Simulation summary

triclinic Sr2IrSiSe6 (P-1, no. 2) by r²SCAN -> cell volume (Z = 4) 1062 Å³, volume per atom 26.56 Å³
GaAlBN3 (Cmcm) by rev-vdW-DF2 -> cell volume 241.7 Å³, number of formula units Z 4
tetragonal LaYC2As (P4/mmm, no. 123) by r²SCAN -> cell volume V 101.3 Å³, number of atoms in the cell 5
rhombohedral Ru-Ni-Ti-Al compound RuNi3Ti3Al (R3m, no. 160) by PBEsol -> cell volume (hexagonal axes) 319.7 Å³, number of formula units Z 3
BaSrH3Br (C2/m) by optPBE-vdW -> cell volume 485.4 Å³, number of atoms in the cell 24
c-BP by PBEsol -> unit cell volume 92.41 Å³, number of formula units Z 4
tetragonal NaCuB2Te4 (I422, no. 97) by PBEsol -> cell volume 340.1 Å³, number of formula units Z 2
orthorhombic strontium germanide (Sr3Ge4) (Cmcm, no. 63) by r²SCAN -> unit-cell volume 804.2 Å³, number of formula units Z 4, volume per atom 28.72 Å³
tetragonal hafnium nickel silicide (HfNi2Si2) (I4/mmm, no. 139) by PBEsol -> volume of the conventional unit cell 132.4 Å³, number of atoms in the cell 10, volume per atom 13.24 Å³
C4H10F4SiS2 (P21/c) by LDA -> volume of the unit cell (Z = 4) 758.6 Å³
cubic rubidium tantalum fluoride (RbTaF6) (Fm-3m, no. 225) by PET-OMat-S (machine-learned potential) -> cell volume V (32 atoms) 858.0 Å³
Ba3Mo2O6N2 (R-3m) by r²SCAN -> unit-cell volume (hexagonal axes, 39 atoms) 665.7 Å³, volume per atom 17.07 Å³
rhombohedral thallium uranium hafnium oxide (Tl2U3HfO12) (R-3m, no. 166) by r²SCAN -> unit cell volume (hexagonal axes, 54 atoms) 1016 Å³, volume per atom 18.82 Å³
B3 MgS by r²SCAN -> cell volume (Z = 4) 181.6 Å³, volume per atom 22.70 Å³
tetragonal WOF2 (I4/mcm, no. 140) by r²SCAN+U -> unit cell volume (16 atoms) 237.9 Å³
antifluorite Be2C by MS2 -> unit cell volume (12 atoms) 79.92 Å³
hexagonal close-packed Lu by PET-MAD-S 1.6 (machine-learned potential) -> conventional cell volume 56.24 Å³, number of atoms in the cell 2
tetragonal lithium potassium bromide (LiKBr2) (P4/mmm, no. 123) by PBE+D3(BJ) -> unit cell volume 310.8 Å³, number of formula units Z 3, volume per atom 25.90 Å³
Sc2BiS4 (C2/m) by PBEsol -> volume of the conventional unit cell 327.8 Å³, number of atoms in the cell 14
MnAl2GeO6 (R3) by HISS -> unit cell volume (hexagonal axes) 275.9 Å³, number of atoms in the cell 30
tetragonal Fe-Al compound Fe3Al (P4/mmm, no. 123) by r²SCAN -> unit cell volume 48.84 Å³, number of formula units Z 1
MgBeCd4Zn2Te8 (Cm) by r²SCAN -> unit cell volume (Z = 2) 1013 Å³
rhombohedral cesium indium sulfide (CsInS2) (R-3m, no. 166) by r²SCAN+rVV10 -> unit-cell volume (hexagonal axes) 318.5 Å³, number of atoms in the cell 12
β-Ga2Se3 (Cc) by HSEsol -> unit-cell volume (Z = 4) 486.2 Å³
monoclinic C12H6Se6 (C2/c, no. 15) by r²SCAN+D3(BJ) -> unit cell volume (96 atoms) 1452 Å³
Sc2SeS (R-3m) by MS-PBEl -> unit cell volume (hexagonal axes, 12 atoms) 233.0 Å³
tetragonal lithium lanthanum tin oxide (LiLaSn2O6) (P4/mmm, no. 123) by MACE-MPA-0 (machine-learned potential) -> conventional cell volume (Z = 1) 134.8 Å³
orthorhombic Al4CO4 (Cmc21, no. 36) by LDA -> cell volume (Z = 4) 434.0 Å³
hexagonal rhodium boride (Rh2B3) (P63/mmc, no. 194) by LDA -> volume of the conventional unit cell (10 atoms) 94.44 Å³, volume per atom 9.444 Å³
Na2TcN (Immm) by r²SCAN -> cell volume 147.4 Å³, number of formula units Z 2
orthorhombic Ru-Ag-Cu compound Ru2AgCu3 (Amm2, no. 38) by PBEsol -> unit cell volume 157.8 Å³, number of atoms in the cell 12, volume per atom 13.15 Å³
tetragonal Mn4GeSb (P4mm, no. 99) by r²SCAN -> volume of the unit cell (6 atoms) 103.8 Å³, volume per atom 17.30 Å³